Calculations on cubic cesium lead bromide with PET-MAD-S 1.6+D3(BJ) (machine-learned potential) yield a unit cell volume of 205.3 Å³ and a number of formula units Z of 1.
With r2SCAN+rVV10, we obtain for 1T-TiTe2 [P-3m1] a unit cell volume (Z = 1) of 82.28 Å³ and a volume per atom of 27.43 Å³.